Calculated properties

When Sr2MgAu4Ga3 (P-4m2) is calculated with r²SCAN, the number of electrons in occupied 5d states per Au atom is 9.7, the normalized first moment of the occupied Au 5d projected density of states about EF is -5.04 eV, the number of electrons in occupied 4s states per Ga atom is 1.5, the normalized first moment of the occupied Ga 4s projected density of states about EF is -6.34 eV, the number of electrons in occupied 4p states per Ga atom is 2.7 and the normalized first moment of the occupied Ga 4p projected density of states about EF is -2.85 eV.
We ran r²SCAN on Pu2RhCu3 (R-3m) and found that its number of electrons in occupied 3d states per Cu atom is 9.7 and its normalized first moment of the occupied Cu 3d projected density of states about EF is -3.34 eV.
We ran r²SCAN+rVV10 on NaMgPSO3·9H2O (P21) and found that its number of electrons in occupied 1s states per H atom is 0.4, its DOS-weighted average of E − E_VBM over occupied H 1s states is -7.29 eV, its number of electrons in occupied 3p states per P atom is 1.2, its DOS-weighted average of E − E_VBM over occupied P 3p states is -4.64 eV, its number of electrons in occupied 2p states per O atom is 5.1 and its DOS-weighted average of E − E_VBM over occupied O 2p states is -3.93 eV.
We ran r²SCAN on Au3Sn4 (C2/m) and found that its number of electrons in occupied 5d states per Au atom is 9.6, its normalized first moment of the occupied Au 5d projected density of states about EF is -5.24 eV, its number of electrons in occupied 5s states per Sn atom is 1.7, its normalized first moment of the occupied Sn 5s projected density of states about EF is -7.04 eV, its number of electrons in occupied 5p states per Sn atom is 2.5 and its normalized first moment of the occupied Sn 5p projected density of states about EF is -3.54 eV.
We ran r²SCAN on Ga2O3 (Cmc21) and found that its number of electrons in occupied 4s states per Ga atom is 0.5, its DOS-weighted average of E − E_VBM over occupied Ga 4s states is -5.55 eV, its number of electrons in occupied 4p states per Ga atom is 0.7, its DOS-weighted average of E − E_VBM over occupied Ga 4p states is -3.11 eV, its number of electrons in occupied 2p states per O atom is 5.0 and its DOS-weighted average of E − E_VBM over occupied O 2p states is -2.16 eV.
When Sr2SnSbSe5 (Cmc21) is calculated with r²SCAN+rVV10, the number of electrons in occupied 4p states per Se atom is 4.8 and the normalized first moment of the occupied Se 4p projected density of states about EF is -3.51 eV.
When Cs6H2ClF3 (C2/m) is calculated with r²SCAN+rVV10, the number of electrons in occupied 2p states per F atom is 5.9 and the DOS-weighted average of E − E_VBM over occupied F 2p states is -3.04 eV.
When Y2MgPtO6 (R3) is calculated with r²SCAN, the number of electrons in occupied 4d states per Y atom is 1.2, the DOS-weighted average of E − E_VBM over occupied Y 4d states is -3.52 eV, the number of electrons in occupied 5d states per Pt atom is 7.6, the DOS-weighted average of E − E_VBM over occupied Pt 5d states is -3.65 eV, the number of electrons in occupied 2p states per O atom is 5.0 and the DOS-weighted average of E − E_VBM over occupied O 2p states is -3.06 eV.